DFT results

Calculations on BaYO(BO3) (space group C2, monoclinic) with r2SCAN yield a total spin moment of 0.00 μB per formula unit.
Calculations on MnNi5 (space group Cmmm, orthorhombic) with r2SCAN yield a total spin moment of 7.00 μB per formula unit.